First-principles data

r2SCAN + SOC predicts that Rh8Zn5B4 in Cmmm, #65 (remark: The undoped crystal's own electrons and holes change the coefficient by 10 μV/K or more up to 10²¹ per cm³ at 300 K, up to 10²¹ at 600 K and up to 10²¹ at 900 K, and the second set's often at heavier doping and lower temperature too. Those values hang on the overlap, and on giving electrons and holes the same relaxation time. r2SCAN can close a real gap) has a σ_cc/τ at zero doping and T = 300 K of 480 ×10¹⁸ per Ω m s, a σ_cc/τ at zero doping and T = 600 K of 480 ×10¹⁸ per Ω m s and a σ_cc/τ at zero doping and T = 900 K of 470 ×10¹⁸ per Ω m s.